DFT results

- L12 Mn3Rh [Pm-3m]: r2SCAN C11 186 GPa, C12 97.0 GPa, C44 114 GPa
- Ba₃In₂MoO₉ [No. 71]: r2SCAN formation energy -2.54 eV/atom
- BaMg₄Ga [No. 51]: r2SCAN electric field gradient (EFG) V_zz at barium nuclei 5.95 ×10²¹ V/m², (V_xx − V_yy)/V_zz at the Ba site 0.35, Ba NQCC (absolute value) 33.9 MHz, Ba NQR frequency ν_NQR (highest line) 17.3 MHz, electric field gradient (EFG) V_zz at gallium nuclei -3.71 ×10²¹ V/m², (V_xx − V_yy)/V_zz at the Ga site 0.20
- MgGeSe₂ [No. 166]: HSE06 computed E_g 1.20 eV
- Ba₃P₄ [No. 43], negative charge carriers (e⁻): r²SCAN + spin-orbit coupling (remark: The undoped crystal's own electrons and holes change the coefficient by 10 μV/K or more up to 10¹⁸ per cm³ at 600 K and up to 10¹⁹ at 900 K, and the second set's often at heavier doping and lower temperature too. Those values hang on the gap, and on giving electrons and holes the same relaxation time. r2SCAN usually makes a gap too narrow. HSE06 gives these bands a gap of 1.09 eV) Seebeck coefficient (1e+18 cm⁻³ doping, 300 K) -482 uV/K, Seebeck coefficient (1e+19 cm⁻³ doping, 300 K) -288 uV/K, Seebeck coefficient (1e+20 cm⁻³ doping, 300 K) -133 uV/K, Seebeck coefficient (1e+21 cm⁻³ doping, 300 K) -45 uV/K
- MgCN₂ (magnesium cyanamide) [No. 166], -3% uniaxial deformation along [0001], cell otherwise fixed: HSE06 computed E_g 5.41 eV
- AgCN (silver cyanide) [No. 160]: an optimally tuned hybrid (PBE-based, with a spin-orbit correction) computed smallest vertical gap minus fundamental gap at the optimally tuned hybrid level 0.51 eV
- gamma-trititanium pentoxide, Hf dopant on a Ti site (HfTi) (site 2 of 2), sublattice concentration 1/12: r2SCAN mean density of states in a window of roughly ±0.4 eV centred on E_F 0.597 states/eV per atom
- MgMn₄S₈ [No. 166]: r2SCAN electric field gradient (EFG) V_zz at magnesium nuclei 0.03 ×10²¹ V/m²
- LaInO₃(001) with an Au(111) overlayer: r²SCAN+rVV10 (remark: this method failed a lab check: a work of adhesion's change between two substrates) interface separation energy 0.91 J m⁻², adhesion energy W_ad (capped at twice the metal's surface energy) 0.91 J m⁻², equilibrium wetting angle θ_eq 105 °
- K₂CdSiS₄ [No. 121]: HSE06 computed E_g 2.55 eV
- Ti₆SiC₄ [No. 194]: r2SCAN computed E_g 0.00 eV
- Zr₂CrAg [No. 123]: r2SCAN volume per atom 18.6 Å^3/atom
- MgIn₂N₂ [No. 166], at 600 kelvin: r2SCAN cubic-to-harmonic force ratio in percent at classical thermal displacements 25, four-phonon scattering as a percentage of all scattering of heat-carrying phonons 14, Wigner coherence term as a percentage of total κ_L 6
- ordered BaPt₂In₀.₅Ga₁.₅ [No. 115]: r2SCAN average volume of barium atoms by Bader partitioning 24.2 Å³, average volume of platinum atoms by Bader partitioning 26.0 Å³, average volume of indium atoms by Bader partitioning 19.1 Å³, average volume of gallium atoms by Bader partitioning 15.5 Å³
- LiPt₅Cu₃ [No. 164]: r2SCAN formation energy -0.27 eV/atom
- Li₂Tl₂PuS₄ [No. 12]: r2SCAN N_v at 300 K 2e+19 per cm³, VB1–VB2 splitting in the spin channel of the VBM 0.19 eV, splitting between the highest spin-up and highest spin-down valence states 0.29 eV
- Ba₂PtAuC₈ [No. 187]: r2SCAN net magnetic moment μ 0.00 Bohr magnetons per atom
- Nb₅Co [No. 65]: r2SCAN volume per atom 16.9 Å^3/atom
- NpRh2Ge2 [I4/mmm]: r2SCAN real dielectric function ε_1(633 nm) 1.6, imaginary part of the dielectric function at 633 nm 16
- amorphous silicon-boron (91 at.% Si and 9 at.% B, density 2.336 g/cm³): r²SCAN+rVV10 (remark: a learned potential made the glass; this method failed its lab check; its conductivities tend to be low) thermal conductivity at 100 K from Allen-Feldman theory 0.475 W/(m K), thermal conductivity at 150 K from Allen-Feldman theory 0.629 W/(m K), thermal conductivity at 200 K from Allen-Feldman theory 0.716 W/(m K), thermal conductivity at 250 K from Allen-Feldman theory 0.767 W/(m K), thermal conductivity at 400 K from Allen-Feldman theory 0.833 W/(m K), thermal conductivity at 500 K from Allen-Feldman theory 0.850 W/(m K)
- CuSO₄ (copper sulfate) [No. 62]: r2SCAN vibrational Helmholtz free energy at 50 K 91 meV/atom, vibrational Helmholtz free energy at 100 K 89 meV/atom, vibrational Helmholtz free energy at 200 K 81 meV/atom, vibrational Helmholtz free energy at 298 K 66 meV/atom, vibrational Helmholtz free energy at 600 K -11 meV/atom, vibrational Helmholtz free energy at 1000 K -165 meV/atom
- Pt₂VS₆ [No. 2], at 300 kelvin: r²SCAN+rVV10 κ_lat 2.1 W/(m K), lattice thermal conductivity κ_pure of isotopically pure material 2.1 W/(m K), lattice thermal conductivity at a crystallite size of 100 nm 1.6 W/(m K), thermal diffusivity of the lattice 1.1 mm²/s, isochoric heat capacity per unit volume 1.88 MJ/(m³ K), heat-capacity-weighted relative anharmonic linewidth (% of phonon frequency) 3.8
- PrAgSn [No. 186]: r2SCAN interband ε_2 averaged over 800–2500 nm 16